When monoclinic AgFeKF$_{6}$ (C2) is calculated with DFT-LDA, the calculated widest band gap in the vicinity of the Fermi level is 0.725 eV and the calculated energy gap between occupied and unoccupied states is 0.725 eV.